First-principles data

Al₄P₆S₁₈ (C2) was studied in r²SCAN+rVV10 and r²SCAN, where its largest thickness-shear coupling k² equals 0.2 %, its maximum effective transverse piezoelectric coefficient e_31,f equals 0.13 C m⁻² and its highest piezoelectric harvester figure of merit equals 0.17 GPa.